- Ti₂V₂Mn₂FeCo in No. 99: DFT (PBEsol) (remark: another spin order may be lower) total spin moment 0.65 μB/formula unit
- NiRhF₆ in No. 149: r²SCAN+U total spin moment 3.00 μB/formula unit
- La₂Cr₂O₃S₂ in No. 139: DFT (PBEsol) (remark: not the ground state) total spin moment 3.63 μB/formula unit
- K₈Bi₃Ta₅O₂₄ in No. 221: r2SCAN meta-GGA total spin moment 0.00 μB/formula unit
- YGa₂ in No. 141: r2SCAN meta-GGA total spin moment 0.00 μB/formula unit
- AlTiS3 in P-3m1: r²SCAN+rVV10 (remark: the magnetic order is undecided) total spin moment 0.00 μB/formula unit
- Hg₂GeSe₄ in No. 121: HSE06 hybrid DFT total spin moment 0.00 μB/formula unit
- HfTiMnRu in No. 216: WC total spin moment 0.29 μB/formula unit
- KCoO₂ in No. 122: r²SCAN+U total spin moment 0.00 μB/formula unit
- Ti2ZnN in Cmcm: revTPSS total spin moment 0.00 μB/formula unit
- TaPt₃ in No. 59: r2SCAN meta-GGA total spin moment 0.00 μB/formula unit
- BiIrS in No. 198: r²SCAN+rVV10 total spin moment 0.00 μB/formula unit